DFT results

| formula | symmetry | theory | E_above_hull [meV per atom] | atomization energy per atom [eV per atom] | N(EF) [per eV per atom] | bare electronic specific heat coefficient γ [mJ/(mol K²)] | density ρ [g/cm3] |
|---|---|---|---|---|---|---|---|
| Ge4 Sc1 Ti1 | Amm2, no. 38 | DFT (r2SCAN) | 36 | 4.53 | 0.30 | 4.26 | 6.17 |